| Crystal | Space group | Functional | Remark | Result |
|---|---|---|---|---|
| GaBPAs | Pmm2 | PET-OMat-S (machine-learned potential) | - | conventional cell volume 68.61 Å³; number of formula units Z 1 |
| Mo3Ni | Cmmm | r2SCAN meta-GGA | - | unit cell volume (8 atoms) 114.8 Å³; volume per atom 14.35 Å³ |
| CaSnI4 | Pmm2 | rev-vdW-DF2 | - | volume of the conventional unit cell (6 atoms) 247.2 Å³ |
| KBaHgBi | F-43m | WC | - | volume of the unit cell 568.9 Å³; number of formula units Z 4 |
| tantalum carbide (TaC) | Immm | PET-MAD-S 1.6 (machine-learned potential) | - | volume of the unit cell (4 atoms) 44.40 Å³ |
| Rh4Zn3Sn | P4/mmm | r2SCAN meta-GGA | - | cell volume (8 atoms) 112.6 Å³ |
| SrPbCl4 | P4/nmm | PET-MAD-S 1.6+D3(BJ) (machine-learned potential) | - | volume of the conventional unit cell (12 atoms) 326.6 Å³; volume per atom 27.21 Å³ |
| Cs4CuAgAs2 | C2/m | MS-PBEl | - | conventional cell volume 611.4 Å³; number of formula units Z 2 |
| Ru3Al | Fm-3m | MACE-MPA-0 (machine-learned potential) | - | volume of the conventional unit cell (Z = 4) 222.8 Å³; volume per atom 13.92 Å³ |
| AuHf | P4/nmm | r2SCAN meta-GGA | - | unit cell volume 76.75 Å³; number of formula units Z 2; volume per atom 19.19 Å³ |
| Y4Ni3Ru | P4/mmm | r2SCAN meta-GGA | - | cell volume (Z = 1) 153.9 Å³; volume per atom 19.24 Å³ |
| WOCl4 | I4 | HSE06+D3 | D3 may have made this false | unit-cell volume 277.3 Å³; number of atoms in the cell 12; volume per atom 23.11 Å³ |
| Ga8S8TeSe3 | Pmm2 | r2SCAN meta-GGA | - | unit cell volume 503.1 Å³; number of formula units Z 1; volume per atom 25.15 Å³ |
| GeSiO4 | Cm | DFT (PBE) | - | volume of the unit cell 459.3 Å³; number of formula units Z 4 |
| paramontroseite vanadium dioxide | - | DFT (PBEsol) | - | conventional cell volume (12 atoms) 125.0 Å³ |
| patrónite (vanadium tetrasulfide) | - | r2SCAN+rVV10 | - | unit cell volume (Z = 8) 840.8 Å³ |
| Sr3NF3 | P21/m | PET-MAD-S 1.6 (machine-learned potential) | - | conventional cell volume 261.2 Å³; number of formula units Z 2 |
| MnW2O4 | I41/amd | r2SCAN+U | - | unit cell volume (28 atoms) 349.2 Å³ |
| calcium peroxide (CaO2) | C2/c | DFT-LDA | - | unit-cell volume 140.0 Å³; number of formula units Z 4 |
| SrTe2O6 | R3 | DFT-LDA | - | cell volume V (hexagonal axes, 27 atoms) 383.3 Å³ |
| ordered Sc0.5Ga0.25Al0.25N | Cm | DFT (PBE) | - | volume of the conventional unit cell (16 atoms) 166.9 Å³; volume per atom 10.43 Å³ |
| Cs4Cu2PBi | Amm2 | r2SCAN meta-GGA | - | volume of the conventional unit cell 601.3 Å³; number of formula units Z 2; volume per atom 37.58 Å³ |
| Rb3Y2ZrS6 | C2/m | r2SCAN+rVV10 | - | conventional cell volume (Z = 2) 616.6 Å³ |
| In4GaAs4Bi | R3m | r2SCAN meta-GGA | - | unit cell volume (hexagonal axes) 875.0 Å³; number of formula units Z 3; volume per atom 29.17 Å³ |